Calculated properties

SrZnSn(PO4)2 (P-1) by r²SCAN -> bulk/shear modulus ratio 1.67, longitudinal sound velocity vL 4.32 km/s, S-wave velocity VS 2.49 km/s, average elastic wave velocity vm 2.77 km/s, Debye temperature (ΘD) 339 K, minimum lattice thermal conductivity κ_min 0.88 W/m-K
trigonal Sr4Rh2TiO9 (strontium rhodium titanium oxide) (#150) by r²SCAN -> formation energy relative to the convex hull 0.0 meV/atom, atomisation energy per atom 5.58 eV/atom, mass per unit volume 5.78 g/cm3